At the HSE06 level, Cu2SiSe3 (Cmc2_1) shows a cell volume (24 atoms) of 505.8 Å³ and a volume per atom of 21.08 Å³.